chalcopyrite As2MgSi; r²SCAN, quasi-harmonic to first order; thermal expansion coefficient along the c axis at 300 K calculated with r2SCAN: -2.8 ppm/K